DFT results

HgBe₃TeS₃ (R3m); PBEsol; unit cell volume (hexagonal axes): 445.2 Å³; number of formula units Z: 3
Ga₂InN₂As (Imm2); r2SCAN+rVV10; unit cell volume: 189.8 Å³; number of atoms in the cell: 12
NaAg2YCl6 (R-3); PBEsol; unit cell volume (hexagonal axes, Z = 3): 765.3 Å³
diamond cubic elemental silicon; PBE; unit cell volume (8 atoms): 163.5 Å³
HgMgLi₂P₂ (I-42d); r2SCAN; unit cell volume (24 atoms): 442.1 Å³
ordered CdS₀.₇₅Se₀.₂₅ (Amm2); PET-OMat-S (machine-learned potential); unit cell volume (16 atoms): 432.8 Å³
CuFeSc₄ (P4/mmm); r2SCAN; unit cell volume: 119.1 Å³; number of atoms in the cell: 6; volume per atom: 19.85 Å³
ordered AgCl₀.₇₅Br₀.₂₅ (Pm-3m); AM05; unit cell volume: 170.5 Å³; number of atoms in the cell: 8
ordered ZnS₀.₅Te₀.₅ (P3m1); SevenNet-0 (machine-learned potential); unit cell volume: 99.21 Å³; number of atoms in the cell: 4
Wadsley–Roth VNb₉O₂₅; r2SCAN+rVV10; unit cell volume: 945.7 Å³; number of formula units Z: 2
Ni₇Ca₃SiGe (R3m); r2SCAN; unit cell volume (hexagonal axes, 36 atoms): 533.6 Å³
CsBaTeF (P4/nmm); SCAN0; unit cell volume: 271.6 Å³; number of atoms in the cell: 8; volume per atom: 33.96 Å³